With r2SCAN, we obtain for SnGaPdIrSr (P4/nmm) a lightness (L*) of 79, a CIE a* of 0.00, a CIELAB yellow-blue coordinate b* of 4 and a colour coordinate C* (CIELAB) of 4. Calculations on intermetallic V$_2$CuSn (P4/nmm) with r2SCAN yield a theoretical density of 7.54 g/cc, a signed distance to the hull of all other phases (positive above) of 120 meV atom⁻¹, a cohesive energy per atom of 4.13 eV atom⁻¹ and a Fermi-level density of states of 0.15 per eV per atom. Calculations on AlInTeO$_6$ (P$\bar{3}$1c) (at T = 300 K) with r2SCAN yield a phonon frequency at which cumulative κ$_{lat}$ reaches 50% of the total of 81 cm^-1 and a phonon frequency at which cumulative κ$_{lat}$ reaches 90% of the total of 199 cm^-1. With r²SCAN+U, we obtain for strontium vanadium oxide (SrVO$_3$) (I4/mcm) a phonon contribution to the Helmholtz free energy (T = 50 K) of 59 meV atom⁻¹, a phonon contribution to the Helmholtz free energy (T = 100 K) of 58 meV atom⁻¹, a phonon contribution to the Helmholtz free energy (T = 200 K) of 48 meV atom⁻¹, a phonon contribution to the Helmholtz free energy (T = 298 K) of 30 meV atom⁻¹, a phonon contribution to the Helmholtz free energy (T = 600 K) of -62 meV atom⁻¹ and a phonon contribution to the Helmholtz free energy (T = 1000 K) of -240 meV atom⁻¹. Calculations on intermetallic Y$_3$Ru$_2$Pd (P4/mmm) with r2SCAN yield a number of electrons in occupied 4d states per Y atom of 2.0, an occupied Y 4d band center relative to the Fermi level of -1.97 eV, a number of electrons in occupied 4d states per Ru atom of 7.5, an occupied Ru 4d band center relative to the Fermi level of -1.53 eV, a number of electrons in occupied 4d states per Pd atom of 9.3 and an occupied Pd 4d band center relative to the Fermi level of -3.27 eV. Calculations on intermetallic HfPdAgGa (F$\bar{4}$3m) with PBEsol+SOC yield an average volume per atom of 16.4 Å3/atom. Calculations on hafnium niobium chromium nitride (HfNbCrN$_3$) (C2/m) with HSE06 (remark: not the ground state) yield a calculated bandgap energy of 0.00 eV. With r²SCAN+rVV10, we obtain for amorphous Si65K16Ge10Mg9 oxide (remark: a learned potential made the glass) a density (d) of 2.491 g/cc, a modulus of elasticity of 53.6 GPa, a mean cationic coordination number ⟨CN⟩ of 4.56, a mean bond length of 2.002 Å and an energy of formation of -2.78 eV atom⁻¹. With r²SCAN with spin–orbit coupling, we obtain for titanium vanadium selenide (TiVSe$_4$) (C2/m) an anisotropy constant K of 0.14 MJ/m³, a magnetocrystalline anisotropy energy of 0.11 meV per magnetic atom and a μ₀M_spin of 0.11 T. Calculations on zinc beryllium selenide (ZnBeSe$_2$) (Pna2$_1$) with HSE06 yield a calculated direct gap E$_g$^dir of 3.64 eV, a calculated band gap with SOC of 3.50 eV and a calculated E$_g$^dir (with SOC) of 3.50 eV. Calculations on amorphous Sb32Si7Te61 with r²SCAN+rVV10 (remark: a learned potential made the glass; this method failed its lab check; its conductivities tend to be low) yield a thermal conductivity (Allen-Feldman, 300 K) of 0.147 W/(m K) and a thermal diffusivity at 300 K of 0.129 mm²/s. With r²SCAN and r²SCAN+rVV10, we obtain for barium cadmium arsenide (Ba$_2$CdAs$_2$) (Cmc2$_1$) a maximum polar LO phonon wavenumber of 191 cm^-1. Calculations on Si on V's site in Sr2VN3 (C2/c) (in the growth that favours it most) with r²SCAN with HSE06 band edges (remark: further charges may be stable) yield a charge-state +1 formation energy (E$_F$ at the VB maximum) of 1.36 eV and a charge-state -1 formation energy (E$_F$ at the VB maximum) of 1.41 eV. Calculations on ZrSiC$_2$ (R3m) with r²SCAN+rVV10 yield a theoretical density of 4.242 g/cc, an average nearest-neighbor distance ⟨d$_{NN}$⟩ of 1.803 Å, a lattice parameter along the a axis of 3.266 Å, a unit cell dimension c of 18.22 Å and a ⟨d⟩ from the Zr site to its 3 NNs of 2.133 Å. Calculations on Im-3m Ta(110) on C2/c SrGa4O7(110), fit 2 with r²SCAN+rVV10 with HSE06 band edges (remark: this method failed a lab check: a barrier's change between two metals on one substrate) yield an n-type barrier height of 0.173 eV and a p-type barrier height of 4.20 eV. Calculations on In$_2$PbI$_2$Br$_2$ (C2/m) with HSE06 yield a calculated direct gap E$_g$^dir of 2.04 eV, a calculated band gap with SOC of 1.72 eV and a calculated E$_g$^dir (with SOC) of 1.76 eV. Calculations on Pr2Zn5Pb (Cmcm) with r2SCAN yield a number of electrons in occupied 6p states per Pb atom of 3.4 and an occupied Pb 6p band center relative to the Fermi level of -2.09 eV. Calculations on potassium aluminum indium oxide (K$_2$AlInO$_4$) (P2/m) with PBEsol yield a lowest optical-branch frequency at the BZ center (negative for an imaginary mode) of 113.7 cm^-1, an average electronic part of the relative permittivity of 3.641 and a direction-averaged n(0) of 1.908. Calculations on hexagonal PtSn(10$\bar{1}$0) on hexagonal YSi$_2$(10$\bar{1}$1) with r²SCAN+rVV10 yield an ideal work of separation of 1.55 J m-2, a d$_{min}$ (film–substrate) of 2.43 Å and a work function difference (PtSn minus YSi$_2$) of 0.40 eV. Calculations on Au$_3$Nd$_{10}$As$_8$O$_{10}$ (I4/m) with r2SCAN yield a Drude plasma energy ħΩ_p of 2.75 eV, an rms electron group velocity at E$_F$ of 10.8 ×10⁵ m/s, a resistivity–mean free path product (ρλ) of 70.0 ×10⁻¹⁶ Ω m², a min. plasma freq. of 0.13 eV, a largest principal value of ω$_p$ of 3.37 eV and a resistivity–mean free path product along the best axis of 46.7 ×10⁻¹⁶ Ω m². With r²SCAN+U, we obtain for barium manganese niobium oxide (Ba$_3$Mn$_2$NbO$_9$) (C2/m) a T$_N$ of 76 K, a T$_{MFA}$ of 970 K, a paramagnetic Curie temperature θ$_p$ of 787 K, a bandwidth of the spin-wave dispersion of 273 meV and a maximum magnon velocity v$_{max}$ of 10 km s⁻¹. Calculations on intermetallic MnFeAl$_{12}$ (Amm2) with r²SCAN+DMFT at 600 K with a fixed double counting yield a magnetic-ion contribution to the states at the poorer edge of the DMFT gap (0 if there is no gap or a wide band sets it) of 0.00 %. With r²SCAN+rVV10, we obtain for cubic BAs(110) on tetragonal Na$_4$OI$_2$(001) an ideal work of separation of 0.194 J m-2, a d$_{min}$ (film–substrate) of 3.78 Å and an interface dipole (ID) of 0.248 eV. With LDA, we obtain for a 2D form of ordered W$_{0.5}$Mo$_{0.5}$O$_3$ (isotropic in-plane strain of -0.8%) a calculated bandgap energy of 1.17 eV.